Calculated properties

Compound & Symmetry & Case & Theory & Cleavage energy E$_{cl}$ [J/m^2] \\
\hline
2H-WS2 & P63/mmc & sheet, 1 layer & PET-OMAD-S+D3(BJ) (machine-learned potential) & 0.91 \\